Na3Cr3SiSe8 (R-3m)
functional: r2SCAN shifted to the HSE06 gap
theoretical onset–gap separation (E_onset − E_gap): 0.26 eV
direct absorption onset at α = 10 μm⁻¹: 2.28 eV
direct optical absorption coefficient α at λ = 589 nm: 2.7 per μm
theoretical maximum power conversion efficiency of a 0.5 μm thick solar cell from direct absorption: 23.5 %

Ba2Cu2HfSe5 (No. 12)
functional: r2SCAN+rVV10 shifted to the HSE06 gap
theoretical onset–gap separation (E_onset − E_gap): 0.30 eV
direct absorption onset at α = 10 μm⁻¹: 2.59 eV
direct optical absorption coefficient α at λ = 589 nm: 2.4 per μm
theoretical maximum power conversion efficiency of a 0.5 μm thick solar cell from direct absorption: 18.7 %

BaAs (No. 71)
functional: r2SCAN+rVV10 shifted to the HSE06 gap
theoretical onset–gap separation (E_onset − E_gap): 0.61 eV
direct absorption onset at α = 10 μm⁻¹: 2.19 eV
direct optical absorption coefficient α at λ = 589 nm: 9.2 per μm
theoretical maximum power conversion efficiency of a 0.5 μm thick solar cell from direct absorption: 14.5 %

Th2CBr3 (No. 12)
functional: r2SCAN+rVV10 shifted to the HSE06 gap
theoretical onset–gap separation (E_onset − E_gap): 0.52 eV
direct absorption onset at α = 10 μm⁻¹: 1.43 eV
direct optical absorption coefficient α at λ = 589 nm: 13 per μm
theoretical maximum power conversion efficiency of a 0.5 μm thick solar cell from direct absorption: 4.1 %

K5UO5 (No. 12)
functional: r2SCAN+U shifted to the HSE06 gap
theoretical onset–gap separation (E_onset − E_gap): 1.76 eV
direct absorption onset at α = 10 μm⁻¹: 4.98 eV
direct optical absorption coefficient α at λ = 589 nm: 0.00 per μm
theoretical maximum power conversion efficiency of a 0.5 μm thick solar cell from direct absorption: 0.7 %

SrGdCuTeSe2 (Cmcm)
functional: r2SCAN+rVV10 shifted to the HSE06 gap
theoretical onset–gap separation (E_onset − E_gap): 0.79 eV
direct absorption onset at α = 10 μm⁻¹: 3.05 eV
direct optical absorption coefficient α at λ = 589 nm: 0.40 per μm
theoretical maximum power conversion efficiency of a 0.5 μm thick solar cell from direct absorption: 12.9 %

RbAgZrSe2S (No. 11)
functional: r2SCAN+rVV10 shifted to the HSE06 gap
theoretical onset–gap separation (E_onset − E_gap): 0.90 eV
direct absorption onset at α = 10 μm⁻¹: 2.54 eV
direct optical absorption coefficient α at λ = 589 nm: 1.7 per μm
theoretical maximum power conversion efficiency of a 0.5 μm thick solar cell from direct absorption: 16.4 %

AmCl5 (No. 2)
functional: r2SCAN+rVV10 shifted to the HSE06 gap
theoretical onset–gap separation (E_onset − E_gap): 0.34 eV
direct absorption onset at α = 10 μm⁻¹: 2.92 eV
direct optical absorption coefficient α at λ = 589 nm: 0.00 per μm
theoretical maximum power conversion efficiency of a 0.5 μm thick solar cell from direct absorption: 5.8 %

lithium chromate(V) (Li3CrO4) (No. 7)
functional: r2SCAN+U shifted to the HSE06 gap
theoretical onset–gap separation (E_onset − E_gap): 0.14 eV
direct absorption onset at α = 10 μm⁻¹: 2.64 eV
direct optical absorption coefficient α at λ = 589 nm: 0.00 per μm
theoretical maximum power conversion efficiency of a 0.5 μm thick solar cell from direct absorption: 5.8 %

Sc2O2Se (P-3m1)
functional: r2SCAN shifted to the HSE06 gap
theoretical onset–gap separation (E_onset − E_gap): 0.90 eV
direct absorption onset at α = 10 μm⁻¹: 3.12 eV
direct optical absorption coefficient α at λ = 589 nm: 0.00 per μm
theoretical maximum power conversion efficiency of a 0.5 μm thick solar cell from direct absorption: 3.2 %

TlScSeS (No. 160)
functional: r2SCAN+rVV10 shifted to the HSE06 gap
theoretical onset–gap separation (E_onset − E_gap): 1.82 eV
direct absorption onset at α = 10 μm⁻¹: 3.00 eV
direct optical absorption coefficient α at λ = 589 nm: 0.00 per μm
theoretical maximum power conversion efficiency of a 0.5 μm thick solar cell from direct absorption: 2.2 %

CoAs2 (Pbca)
functional: r2SCAN shifted to the HSE06 gap
theoretical onset–gap separation (E_onset − E_gap): 0.30 eV
direct absorption onset at α = 10 μm⁻¹: 1.46 eV
direct optical absorption coefficient α at λ = 589 nm: 37 per μm
theoretical maximum power conversion efficiency of a 0.5 μm thick solar cell from direct absorption: 24.6 %

K3Pb2USe6 (C2/m)
functional: r2SCAN+rVV10 shifted to the HSE06 gap
theoretical onset–gap separation (E_onset − E_gap): 0.22 eV
direct absorption onset at α = 10 μm⁻¹: 2.62 eV
direct optical absorption coefficient α at λ = 589 nm: 1.3 per μm
theoretical maximum power conversion efficiency of a 0.5 μm thick solar cell from direct absorption: 18.4 %

Eu2H3Cl (P-3m1)
functional: r2SCAN shifted to the HSE06 gap
theoretical onset–gap separation (E_onset − E_gap): 0.37 eV
direct absorption onset at α = 10 μm⁻¹: 2.24 eV
direct optical absorption coefficient α at λ = 589 nm: 7.8 per μm
theoretical maximum power conversion efficiency of a 0.5 μm thick solar cell from direct absorption: 21.4 %

NbHTe2 (R3m)
functional: r2SCAN+rVV10 shifted to the HSE06 gap
theoretical onset–gap separation (E_onset − E_gap): 0.54 eV
direct absorption onset at α = 10 μm⁻¹: 2.18 eV
direct optical absorption coefficient α at λ = 589 nm: 5.2 per μm
theoretical maximum power conversion efficiency of a 0.5 μm thick solar cell from direct absorption: 14.7 %

Cs3KCu2P2 (No. 6)
functional: r2SCAN+rVV10 shifted to the HSE06 gap
theoretical onset–gap separation (E_onset − E_gap): 0.20 eV
direct absorption onset at α = 10 μm⁻¹: 2.35 eV
direct optical absorption coefficient α at λ = 589 nm: 3.0 per μm
theoretical maximum power conversion efficiency of a 0.5 μm thick solar cell from direct absorption: 24.0 %

ZnO (R3m)
functional: r2SCAN shifted to the HSE06 gap
theoretical onset–gap separation (E_onset − E_gap): 0.01 eV
direct absorption onset at α = 10 μm⁻¹: 3.14 eV
direct optical absorption coefficient α at λ = 589 nm: 0.00 per μm
theoretical maximum power conversion efficiency of a 0.5 μm thick solar cell from direct absorption: 12.4 %

Rb2TeSe2 (Imm2)
functional: r2SCAN+rVV10 shifted to the HSE06 gap
theoretical onset–gap separation (E_onset − E_gap): 1.02 eV
direct absorption onset at α = 10 μm⁻¹: 2.59 eV
direct optical absorption coefficient α at λ = 589 nm: 0.050 per μm
theoretical maximum power conversion efficiency of a 0.5 μm thick solar cell from direct absorption: 9.4 %

PbMgCdO4 (Imma)
functional: r2SCAN shifted to the HSE06 gap
theoretical onset–gap separation (E_onset − E_gap): 0.17 eV
direct absorption onset at α = 10 μm⁻¹: 3.00 eV
direct optical absorption coefficient α at λ = 589 nm: 0.14 per μm
theoretical maximum power conversion efficiency of a 0.5 μm thick solar cell from direct absorption: 17.4 %

C14H14CoN2O8 (P-1)
functional: r2SCAN+rVV10 shifted to the HSE06 gap
theoretical onset–gap separation (E_onset − E_gap): 0.16 eV
direct absorption onset at α = 10 μm⁻¹: 3.12 eV
direct optical absorption coefficient α at λ = 589 nm: 0.00 per μm
theoretical maximum power conversion efficiency of a 0.5 μm thick solar cell from direct absorption: 8.7 %

K2Dy2PaS6 (No. 12)
functional: r2SCAN+rVV10 shifted to the HSE06 gap
remark: 4f levels left out
theoretical onset–gap separation (E_onset − E_gap): 0.04 eV
direct optical absorption coefficient α at λ = 589 nm: 5.2 per μm
theoretical maximum power conversion efficiency of a 0.5 μm thick solar cell from direct absorption: 19.2 %

LuAl3C3 (No. 194)
functional: r2SCAN shifted to the HSE06 gap
theoretical onset–gap separation (E_onset − E_gap): 1.31 eV
direct absorption onset at α = 10 μm⁻¹: 2.35 eV
direct optical absorption coefficient α at λ = 589 nm: 3.8 per μm
theoretical maximum power conversion efficiency of a 0.5 μm thick solar cell from direct absorption: 5.1 %

Sr3AlSb3 (No. 62)
functional: r2SCAN+rVV10 shifted to the HSE06 gap
theoretical onset–gap separation (E_onset − E_gap): 0.38 eV
direct absorption onset at α = 10 μm⁻¹: 2.16 eV
direct optical absorption coefficient α at λ = 589 nm: 6.1 per μm
theoretical maximum power conversion efficiency of a 0.5 μm thick solar cell from direct absorption: 18.2 %

C12H14Cu3N16O6 (P-1)
functional: r2SCAN+rVV10 shifted to the HSE06 gap
theoretical onset–gap separation (E_onset − E_gap): 0.58 eV
direct absorption onset at α = 10 μm⁻¹: 3.38 eV
direct optical absorption coefficient α at λ = 589 nm: 0.00 per μm
theoretical maximum power conversion efficiency of a 0.5 μm thick solar cell from direct absorption: 2.7 %

AcPaMo2O8 (I-4)
functional: r2SCAN+U shifted to the HSE06 gap
theoretical onset–gap separation (E_onset − E_gap): 0.13 eV
direct absorption onset at α = 10 μm⁻¹: 2.11 eV
direct optical absorption coefficient α at λ = 589 nm: 9.6 per μm
theoretical maximum power conversion efficiency of a 0.5 μm thick solar cell from direct absorption: 20.1 %

Na2AgP2O7 (No. 15)
functional: r2SCAN shifted to the HSE06 gap
theoretical onset–gap separation (E_onset − E_gap): 0.01 eV
direct absorption onset at α = 10 μm⁻¹: 2.36 eV
direct optical absorption coefficient α at λ = 589 nm: 0.00 per μm
theoretical maximum power conversion efficiency of a 0.5 μm thick solar cell from direct absorption: 6.1 %

KCuPuSe3 (Cmcm)
functional: r2SCAN+rVV10 shifted to the HSE06 gap
theoretical onset–gap separation (E_onset − E_gap): 0.30 eV
direct absorption onset at α = 10 μm⁻¹: 1.42 eV
direct optical absorption coefficient α at λ = 589 nm: 34 per μm
theoretical maximum power conversion efficiency of a 0.5 μm thick solar cell from direct absorption: 23.0 %

PrY3S6 (No. 11)
functional: r2SCAN shifted to the HSE06 gap
remark: 4f levels left out
theoretical onset–gap separation (E_onset − E_gap): 0.67 eV
direct absorption onset at α = 10 μm⁻¹: 3.79 eV
direct optical absorption coefficient α at λ = 589 nm: 0.033 per μm
theoretical maximum power conversion efficiency of a 0.5 μm thick solar cell from direct absorption: 9.5 %

MgMnFeO4 (No. 91)
functional: r2SCAN+U shifted to the HSE06 gap
theoretical onset–gap separation (E_onset − E_gap): 0.20 eV
direct absorption onset at α = 10 μm⁻¹: 3.45 eV
direct optical absorption coefficient α at λ = 589 nm: 0.00 per μm
theoretical maximum power conversion efficiency of a 0.5 μm thick solar cell from direct absorption: 13.9 %

C10H17N3O6 (No. 2)
functional: r2SCAN+rVV10 shifted to the HSE06 gap
theoretical onset–gap separation (E_onset − E_gap): 0.09 eV
theoretical maximum power conversion efficiency of a 0.5 μm thick solar cell from direct absorption: 19.9 %

SrAs4 (No. 92)
functional: r2SCAN+rVV10 shifted to the HSE06 gap
theoretical onset–gap separation (E_onset − E_gap): 0.29 eV
direct absorption onset at α = 10 μm⁻¹: 2.20 eV
direct optical absorption coefficient α at λ = 589 nm: 4.9 per μm
theoretical maximum power conversion efficiency of a 0.5 μm thick solar cell from direct absorption: 22.8 %

RbAuPo2 (No. 127)
functional: r2SCAN+rVV10 shifted to the HSE06 gap
theoretical onset–gap separation (E_onset − E_gap): 0.62 eV
direct absorption onset at α = 10 μm⁻¹: 1.53 eV
theoretical maximum power conversion efficiency of a 0.5 μm thick solar cell from direct absorption: 15.7 %